Computed values

Meep, on r2SCAN+U with the gap of HSE06 predicts that Zn3V2O8 (P-1) has an extinction ratio of the wire-grid polariser at a wavelength of 193 nm of 29.2 dB and a wire-grid transmittance T at λ = 193 nm of 28 %. Meep, on r2SCAN+rVV10 gives Sc4AsTe3 (Cmmm) an extinction ratio of the wire-grid polariser at a wavelength of 193 nm of 25.7 dB and a wire-grid transmittance T at λ = 193 nm of 28 %.